Simulation summary

RuCoSrO₅ in P2₁/c, No. 14 by r2SCAN+U -> density ρ 5.46 g cm⁻³, signed distance to the hull of all other phases (positive above) 48 meV/atom
NH4MnPO4·H2O in Pnma by r2SCAN+U+rVV10 -> density ρ 2.55 g cm⁻³ [observed: NH4MnPO4(H2O) (orthorhombic, Pmn21): density = 2.49 g/cm³]